compound  symmetry  system  method  remark  result
monoclinic Na2BeSiO4  P21/c  Be vacancy (V_{Be})  r2SCAN with HSE06 band edges  -  (-1/-2) double acceptor level above the valence band 3.37 eV; (-1/-2) double acceptor level below the conduction band 3.16 eV
LaY7O12  C2/c  F on O's site, site 8f at 0.13 0.36 0.03  HSE06  further charges may be stable  (+1/0) donor level above the valence band 4.87 eV; (+1/0) donor level below the conduction band 0.70 eV; (0/-1) acceptor level above the valence band 5.55 eV; (0/-1) acceptor level below the conduction band 0.02 eV
alpha-quartz silica  -  vacancy–H complex (V_{O}–H_{i})  PBE0  v_O–H_i(+3) is lower with its parts further apart; v_O–H_i(+3) may not be converged  (+3/+1) transition level above the valence band 1.60 eV
brannerite cadmium metavanadate  -  Mo atom occupying a vanadium lattice site (Mo_{V})  HSE06  further charges may be stable  (+1/0) donor level above the valence band 2.73 eV; (+1/0) donor level below the conduction band 0.96 eV
orthorhombic Cd4Se3S  Pmn21  S-on-Cd antisite (S_{Cd}), on the 2a site, fractional coordinates 0, 0.83, 0.48  r2SCAN+rVV10 with HSE06 band edges  further charges may be stable  (+2/+1) double donor level above the valence band 0.11 eV; (+2/+1) double donor level below the conduction band 1.62 eV; (+1/0) donor level above the valence band 0.49 eV; (+1/0) donor level below the conduction band 1.23 eV; (0/-2) transition level above the valence band 1.42 eV; (0/-2) transition level below the conduction band 0.30 eV
Ga7AlAs8  F-43m  Si on Ga's site, site 4a at 0 0 0  r2SCAN with HSE06 band edges  further charges may be stable  (+1/0) donor level above the valence band 1.46 eV; (+1/0) donor level below the conduction band 0.01 eV
monoclinic SrGa2O4 (strontium gallate)  P21  Sr-on-Ga antisite (Sr_{Ga}), on the 2a site, fractional coordinates 0.27, 0.34, 0.2  r2SCAN with HSE06 band edges  further charges may be stable  (0/-1) acceptor level above the valence band 2.08 eV; (0/-1) acceptor level below the conduction band 2.73 eV
tetragonal Ge3O4  P42/mbc  C atom occupying an O lattice site (C_{O}), 8h site at (0.1, 0.62, 0)  HSE06  further charges may be stable  (0/-1) acceptor level above the valence band 1.04 eV; (0/-1) acceptor level below the conduction band 2.14 eV; (-1/-2) double acceptor level above the valence band 1.35 eV; (-1/-2) double acceptor level below the conduction band 1.83 eV
Ti2Ir2BiAs  Pm  C on As's site, site 1a at 0.99 0 0.51  DD-RSH-CAM  -  (+1/0) donor level above the valence band 0.12 eV; (+1/0) donor level below the conduction band 0.90 eV; (0/-1) acceptor level above the valence band 0.23 eV; (0/-1) acceptor level below the conduction band 0.79 eV
trigonal Na14Mg2Te9  P-3  Pr atom occupying a Na lattice site (Pr_{Na}), on the 6g position, fractional coordinates 0.02, 0.35, 0.09  r2SCAN+rVV10 with HSE06 band edges  further charges may be stable; 4f levels left out  (+2/+1) double donor level above the valence band 2.08 eV; (+2/+1) double donor level below the conduction band 0.94 eV; (+1/0) donor level above the valence band 2.85 eV; (+1/0) donor level below the conduction band 0.17 eV
rhombohedral Pb2ZrTiO6 (PZT 50/50)  R3m  W atom occupying a Pb lattice site (W_{Pb}), on the 3a site, fractional coordinates 0, 0, 0.5  DD-RSH-CAM  -  (+4/+3) transition level above the valence band 2.42 eV; (+4/+3) transition level below the conduction band 1.94 eV
rhombohedral ZnInGaO4 (indium gallium zinc oxide)  R3m  Zr atom occupying an In lattice site (Zr_{In})  DD-RSH-CAM  further charges may be stable  (+1/0) donor level above the valence band 4.44 eV; (+1/0) donor level below the conduction band 0.03 eV
cubic In3GaO6  Ia-3  Ga-on-In antisite (Ga_{In})  HSE06  -  (+2/0) transition level above the valence band 0.68 eV; (+2/0) transition level below the conduction band 2.07 eV
tetragonal Sn3O4 (tritin tetroxide)  P42/mbc  O vacancy (V_{O}), on the 8g position, fractional coordinates 0.33, 0.83, 0.25  HSE06  further charges may be stable  (-1/-2) double acceptor level above the valence band 2.26 eV; (-1/-2) double acceptor level below the conduction band 0.09 eV
rhombohedral Sc3In3ZrSe8  R-3m  Sc vacancy (V_{Sc})  r2SCAN+rVV10 with HSE06 band edges  further charges may be stable  (0/-1) acceptor level above the valence band 0.00 eV; (0/-1) acceptor level below the conduction band 0.29 eV; (-1/-2) double acceptor level above the valence band 0.01 eV; (-1/-2) double acceptor level below the conduction band 0.28 eV; (-2/-3) triple acceptor level above the valence band 0.03 eV; (-2/-3) triple acceptor level below the conduction band 0.26 eV
W2SeS3  Pm  S vacancy, site 1b at 0.33 0.5 0.24  r2SCAN+rVV10 with HSE06 band edges  -  (0/-1) acceptor level above the valence band 1.02 eV; (0/-1) acceptor level below the conduction band 0.52 eV